We ran optPBE-vdW on Sr$_3$NF$_3$ in Pm$\bar{3}$m and found that its volume of the unit cell is 139.8 Å³ and its number of atoms in the cell is 7.
We ran r2SCAN+rVV10 on TiNi in Pnma and found that its unit-cell volume (8 atoms) is 105.8 Å³.
When ZnIn$_2$Pd in Pmm2 is calculated with MACE-MPA-0 (machine-learned potential), the unit cell volume is 77.21 Å³ and the number of formula units Z is 1.
When SnSSe in C2/m is calculated with r2SCAN+rVV10, the conventional cell volume (12 atoms) is 296.8 Å³.
When CuPt$_5$P in P4/mmm is calculated with PBEsol, the unit cell volume (7 atoms) is 102.2 Å³.
We ran r2SCAN on HfTi3SiC2 in Cmcm and found that its cell volume is 374.7 Å³ and its number of formula units Z is 4.
We ran r2SCAN+U on CrCoF$_6$ in P2$_1$/c and found that its conventional cell volume is 188.5 Å³, its number of formula units Z is 2 and its volume per atom is 11.78 Å³.
When InSn2Br5 in I4/mcm is calculated with r2SCAN+rVV10, the unit cell volume is 974.4 Å³ and the number of atoms in the cell is 32.
When In$_4$Ni$_2$La in Pnma is calculated with PBE, the volume of the unit cell (28 atoms) is 589.4 Å³.
When L12 Pd$_3$V is calculated with HSE06 (remark: doubtful), the volume of the unit cell (4 atoms) is 59.90 Å³ and the volume per atom is 14.98 Å³.
When Fe$_2$SrC$_2$ in I4/mmm is calculated with r2SCAN, the cell volume V (Z = 2) is 126.7 Å³.
We ran r2SCAN+D3(BJ) on In2TeSe in P3m1 and found that its cell volume V is 261.6 Å³ and its number of formula units Z is 2.